Simulation summary

Crystal & Space group & Theory & Result \\
\hline
trigonal Ca$_{3}$Ni$_{2}$Zn$_{2}$As$_{4}$ & P$\bar{3}$m1 & r²SCAN & energy above hull 45 meV/atom; cohesive energy 3.58 eV/atom; states at Fermi level 0.37 per eV per atom; unenhanced Sommerfeld coefficient 9.7 mJ/(mol K²); density 5.07 g/cm³ \\
monoclinic CaCuZn & C2/m & r²SCAN & energy above hull 18 meV/atom; cohesive energy 2.69 eV/atom; states at Fermi level 0.54 per eV per atom; unenhanced Sommerfeld coefficient 3.78 mJ/(mol K²); density 4.82 g/cm³ \\
tetragonal Hf$_{2}$NiPtCu$_{2}$Al$_{2}$ & P$\bar{4}$m2 & r²SCAN & energy above hull 38 meV/atom; cohesive energy 5.40 eV/atom; states at Fermi level 0.36 per eV per atom; unenhanced Sommerfeld coefficient 6.80 mJ/(mol K²); density 11.03 g/cm³; formation energy with spin-orbit coupling -0.646 eV/atom \\
monoclinic AuSb$_{2}$P & Cm & r²SCAN & energy above hull 118 meV/atom; cohesive energy 2.94 eV/atom; states at Fermi level 0.31 per eV per atom; unenhanced Sommerfeld coefficient 2.92 mJ/(mol K²); density 8.46 g/cm³; formation energy with spin-orbit coupling 0.031 eV/atom \\
NiAlGe & P4/nmm & r²SCAN & energy above hull 113 meV/atom; cohesive energy 4.38 eV/atom; states at Fermi level 0.33 per eV per atom; unenhanced Sommerfeld coefficient 2.31 mJ/(mol K²); density 6.14 g/cm³ \\
tetragonal Y$_{5}$RuPd$_{4}$ & P4/mmm & r²SCAN & energy above hull 19 meV/atom; cohesive energy 5.13 eV/atom; states at Fermi level 0.47 per eV per atom; unenhanced Sommerfeld coefficient 11.1 mJ/(mol K²); density 7.68 g/cm³ \\
cubic Rb$_{2}$NaCdF$_{6}$ & Fm$\bar{3}$m & r²SCAN & energy above hull 2 meV/atom; cohesive energy 3.45 eV/atom; states at Fermi level 0.61 per eV per atom; unenhanced Sommerfeld coefficient 14.3 mJ/(mol K²); density 4.24 g/cm³ \\
monoclinic Ba$_{2}$MgPt$_{2}$Sn$_{3}$ & Cm & r²SCAN & energy above hull 44 meV/atom; cohesive energy 4.17 eV/atom; states at Fermi level 0.39 per eV per atom; unenhanced Sommerfeld coefficient 7.28 mJ/(mol K²); density 8.00 g/cm³; formation energy with spin-orbit coupling -0.790 eV/atom \\
orthorhombic Sr$_{4}$Cu$_{3}$Mn$_{2}$O$_{4}$S$_{4}$ & Ibam & r²SCAN & energy above hull 21 meV/atom; cohesive energy 4.75 eV/atom; states at Fermi level 0.05 per eV per atom; unenhanced Sommerfeld coefficient 1.9 mJ/(mol K²); density 5.11 g/cm³ \\
orthorhombic ZrCu$_{6}$Zn$_{6}$ & Immm & r²SCAN & energy above hull 12 meV/atom; cohesive energy 3.07 eV/atom; states at Fermi level 0.44 per eV per atom; unenhanced Sommerfeld coefficient 13.4 mJ/(mol K²); density 8.23 g/cm³ \\
CaMg8Ni4 & I4/mmm & r²SCAN & energy above hull 57 meV/atom; cohesive energy 2.72 eV/atom; states at Fermi level 0.46 per eV per atom; unenhanced Sommerfeld coefficient 14.0 mJ/(mol K²); density 3.40 g/cm³ \\
monoclinic Co$_{2}$IrNb$_{4}$Se$_{12}$ & C2/m & r2SCAN+rVV10 & energy above hull 42 meV/atom; cohesive energy 4.81 eV/atom; states at Fermi level 0.20 per eV per atom; unenhanced Sommerfeld coefficient 9.1 mJ/(mol K²); density 6.74 g/cm³; formation energy with spin-orbit coupling -0.756 eV/atom \\
hexagonal LaIrGe & P6$_{3}$/mmc & r²SCAN & energy above hull 33 meV/atom; cohesive energy 5.89 eV/atom; states at Fermi level 0.72 per eV per atom; unenhanced Sommerfeld coefficient 5.10 mJ/(mol K²); density 9.92 g/cm³; formation energy with spin-orbit coupling -0.910 eV/atom \\
triclinic Cu$_{2}$FeV$_{3}$(PO$_{4}$)$_{6}$ & P1 & r2SCAN+U & energy above hull 28 meV/atom; states at Fermi level 0.26 per eV per atom; unenhanced Sommerfeld coefficient 22.0 mJ/(mol K²); density 3.50 g/cm³ \\
ScNi4Ag & F-43m & r²SCAN & energy above hull 1 meV/atom; cohesive energy 4.52 eV/atom; states at Fermi level 0.79 per eV per atom; unenhanced Sommerfeld coefficient 11.10 mJ/(mol K²); density 8.29 g/cm³ \\
orthorhombic La$_{2}$Cu$_{3}$Ag & Fmmm & r²SCAN & energy above hull 20 meV/atom; cohesive energy 3.94 eV/atom; states at Fermi level 0.59 per eV per atom; unenhanced Sommerfeld coefficient 8.34 mJ/(mol K²); density 7.31 g/cm³ \\
rhombohedral Sc$_{4}$Ru$_{2}$PdIn & R$\bar{3}$m & r²SCAN & energy above hull 97 meV/atom; cohesive energy 5.05 eV/atom; states at Fermi level 0.36 per eV per atom; unenhanced Sommerfeld coefficient 6.80 mJ/(mol K²); density 6.97 g/cm³ \\
Na2UTe3 & C2/m & r2SCAN+rVV10 & energy above hull 0.0 meV/atom; cohesive energy 3.76 eV/atom; states at Fermi level 0.19 per eV per atom; unenhanced Sommerfeld coefficient 2.70 mJ/(mol K²); density 5.80 g/cm³; formation energy with spin-orbit coupling -1.150 eV/atom \\
monoclinic MnSi$_{3}$P$_{3}$ & P2$_{1}$ & r²SCAN & energy above hull 83 meV/atom; cohesive energy 4.10 eV/atom; states at Fermi level 0.21 per eV per atom; unenhanced Sommerfeld coefficient 3.36 mJ/(mol K²); density 3.36 g/cm³ \\
tetragonal TaVW$_{4}$ & P4/mmm & r²SCAN & energy above hull 15 meV/atom; cohesive energy 7.51 eV/atom; states at Fermi level 0.40 per eV per atom; unenhanced Sommerfeld coefficient 5.64 mJ/(mol K²); density 17.03 g/cm³; formation energy with spin-orbit coupling -0.084 eV/atom \\
Hf5Ge2Sb2 & Cmce & r²SCAN & energy above hull 11 meV/atom; cohesive energy 5.65 eV/atom; states at Fermi level 0.37 per eV per atom; unenhanced Sommerfeld coefficient 7.92 mJ/(mol K²); density 11.46 g/cm³; formation energy with spin-orbit coupling -0.692 eV/atom \\
rhombohedral Au$_{2}$InSb & R$\bar{3}$m & r²SCAN & energy above hull 66 meV/atom; cohesive energy 3.05 eV/atom; states at Fermi level 0.44 per eV per atom; unenhanced Sommerfeld coefficient 4.16 mJ/(mol K²); density 11.41 g/cm³; formation energy with spin-orbit coupling -0.098 eV/atom \\
monoclinic Hf$_{5}$Co$_{4}$ & C2/m & r²SCAN & energy above hull 176 meV/atom; cohesive energy 5.83 eV/atom; states at Fermi level 0.76 per eV per atom; unenhanced Sommerfeld coefficient 16.20 mJ/(mol K²); density 12.6 g/cm³; formation energy with spin-orbit coupling -0.201 eV/atom \\
hexagonal TiNbAlN & P$\bar{6}$m2 & r²SCAN & energy above hull 105 meV/atom; cohesive energy 5.94 eV/atom; states at Fermi level 0.42 per eV per atom; unenhanced Sommerfeld coefficient 3.96 mJ/(mol K²); density 5.56 g/cm³ \\